DFT results

1. CuMgKSe2 (P2/c, #13): r2SCAN+SOC unit-cell volume 264.0 Å³, number of formula units Z 2, volume per atom 26.40 Å³
2. α-Ta2C: DFT (PBE) unit-cell volume 41.93 Å³, number of atoms in the cell 3, volume per atom 13.98 Å³
3. Sc3AsSe6 (C2/c, #15): r2SCAN+rVV10 unit-cell volume 970.4 Å³, number of formula units Z 4
4. Hg3MgTe4 (P-43m, #215): DFT (PBEsol) unit-cell volume 275.5 Å³, number of formula units Z 1
5. Ta6Ge2P (P-62m, #189): DFT (PBEsol) unit-cell volume (9 atoms) 144.6 Å³
6. Mo: PET-MAD-S 1.6 (machine-learned potential) unit-cell volume (2 atoms) 31.62 Å³
7. NbTa3P4 (Cm, #8): DFT (PBEsol) unit-cell volume 239.0 Å³, number of formula units Z 2
8. Rb3Ac3ThSe8 (R-3m): r2SCAN+rVV10 unit-cell volume (hexagonal axes, 45 atoms) 1691 Å³
9. Ti3Co2Cu (P4/mmm): BEEF-vdW unit-cell volume 81.95 Å³, number of formula units Z 1
10. AlBAs2 (P3m1): DFT (PBEsol) unit-cell volume 72.44 Å³, number of atoms in the cell 4
11. Ni2TiHfSi2 (R3m, #160): MACE-MPA-0 (machine-learned potential) unit-cell volume (hexagonal axes, 18 atoms) 274.2 Å³, volume per atom 15.23 Å³
12. NiCo2Pt3 (Cmmm, #65): EAM (force field) unit-cell volume (Z = 2) 153.5 Å³, volume per atom 12.79 Å³
13. MgHf2N2Se2 (R-3m): r2SCAN+rVV10 unit-cell volume (hexagonal axes) 338.7 Å³, number of formula units Z 3
14. PtCo2Fe (P2/m, #10): EAM (force field) unit-cell volume 47.43 Å³, number of formula units Z 1, volume per atom 11.86 Å³
15. InAuNb6 (Pm-3, #200): r2SCAN meta-GGA unit-cell volume 145.4 Å³, number of atoms in the cell 8, volume per atom 18.18 Å³
16. Ga2Cu2La (P4/nmm, #129): HSE06 hybrid DFT unit-cell volume 186.9 Å³, number of formula units Z 2, volume per atom 18.69 Å³
17. GePO5H (P2_1/c, #14): r2SCAN meta-GGA unit-cell volume 306.6 Å³, number of formula units Z 4, volume per atom 9.580 Å³
18. Pb2SnIn3Sb3 (R3, #146): MACE-MPA-0 (machine-learned potential) unit-cell volume (hexagonal axes, Z = 3) 850.9 Å³
19. NbRu2P12 (C2/c): r2SCAN meta-GGA unit-cell volume (60 atoms) 936.0 Å³
20. Mo4Zr (R-3m, #166): r2SCAN meta-GGA unit-cell volume (hexagonal axes, 15 atoms) 249.7 Å³
21. Co4P4TeSe3 (Pc): HSEsol unit-cell volume 352.2 Å³, number of formula units Z 2, volume per atom 14.68 Å³
22. MoTa2 (Fmmm, #69): PET-MAD-S 1.6 (machine-learned potential) unit-cell volume (12 atoms) 206.6 Å³
23. CrCoLi6O4F4 (P2/m, #10): r2SCAN+U unit-cell volume (Z = 1) 130.9 Å³
24. B2 AuCs: r2SCAN meta-GGA unit-cell volume (Z = 1) 78.08 Å³
25. TiNbCN (R3m): rev-vdW-DF2 unit-cell volume (hexagonal axes, 12 atoms) 125.8 Å³
26. Sr2LiNa3Se4 (Cm, #8): r2SCAN meta-GGA unit-cell volume (20 atoms) 536.0 Å³
27. CrVMoTaC2 (P4mm, #99): LAK unit-cell volume 70.64 Å³, number of formula units Z 1
28. WPF (P-6m2): vdW-DF unit-cell volume 97.58 Å³, number of atoms in the cell 6, volume per atom 16.26 Å³
29. ScInO3 (Imma, #74): MACE-MPA-0 (machine-learned potential) unit-cell volume 253.7 Å³, number of formula units Z 4, volume per atom 12.69 Å³
30. InCo4Hf (F-43m, #216): r2SCAN meta-GGA unit-cell volume 330.7 Å³, number of formula units Z 4
31. Zn31GeO16S16 (C2): r2SCANh unit-cell volume (Z = 2) 1956 Å³
32. VS2Cl2 (C2/m, #12): DFT (PBE) unit-cell volume 499.6 Å³, number of atoms in the cell 20, volume per atom 24.98 Å³